Computed values

tetragonal TaNbWRu₃ (P4mm) was studied in PBEsol+DMFT, where its Sommerfeld coefficient γ equals 14.352 mJ/(mol K²).
cubic Dy₄CoCd (F4̄3m) was studied in PBEsol+DMFT at 600 K with a fixed double counting (remark: 4f levels left out), where its relative DMFT spectral weight of the magnetic ions at the poorer gap edge (taken as 0 for no gap or a gap set by a wide band) equals 0.00 % and its electronic heat capacity coefficient by DMFT equals 12.84 mJ/(mol K²).
Within r2SCAN, hexagonal HfNiCuAl (P6₃mc) is found to have a hull distance of 10 meV/atom, an E_coh of 5.14 eV per atom, a total DOS at the Fermi energy of 0.60 per eV per atom, an unenhanced Sommerfeld coefficient γ of 5.64 mJ/(mol K²), a crystal density of 9.33 g/cm3 and a formation energy per atom including spin-orbit coupling of -0.515 eV per atom.
tetragonal Ni₅SbTe₂ (I4/mmm) was studied in r2SCAN+rVV10, where its hull distance equals 0.0 meV/atom, its E_coh equals 4.24 eV per atom, its total DOS at the Fermi energy equals 0.63 per eV per atom, its unenhanced Sommerfeld coefficient γ equals 12.00 mJ/(mol K²), its crystal density equals 8.24 g/cm3 and its formation energy per atom including spin-orbit coupling equals -0.187 eV per atom.
cubic RuCuP (F4̄3m) was studied in r2SCAN, where its wavenumber of the lowest-lying optical phonon at the Brillouin zone centre (negative if imaginary) equals 214.0 cm⁻¹, its isotropically averaged linear thermal expansion coefficient (TEC) at 300 K equals 8.983 ppm/°C, its mean Gruneisen parameter ⟨γ⟩ (300 K) equals 1.950, its C_p(300 K) equals 69.24 J/(mol K) and its standard entropy at 298.15 K equals 83.43 J/(mol K).
rhombohedral Ge₂TeSe (R3m) was studied in r2SCAN+rVV10, where its phonon entropy at 50 K equals 28.4 J/(mol K), its phonon entropy at 100 K equals 71.2 J/(mol K), its phonon entropy at 200 K equals 131.2 J/(mol K), its phonon entropy at 298 K equals 169.2 J/(mol K), its phonon entropy at 600 K equals 237.6 J/(mol K) and its phonon entropy at 1000 K equals 288.4 J/(mol K).
Within r2SCAN, YbPdSb (Pnma) is found to have a hull distance of 0.0 meV/atom, an E_coh of 3.96 eV per atom, a total DOS at the Fermi energy of 0.91 per eV per atom, an unenhanced Sommerfeld coefficient γ of 6.42 mJ/(mol K²), a crystal density of 10.07 g/cm3 and a formation energy per atom including spin-orbit coupling of -1.077 eV per atom. Experimentally, YbPdSb (F-43m) has a Sommerfeld coefficient of 471 mJ/(mol K²) (heavy-fermion low-temperature C/T).
tetragonal Hf₅Mo₄Fe (P4/mmm) was studied in PBEsol+DMFT, where its Sommerfeld coefficient γ equals 39.15 mJ/(mol K²).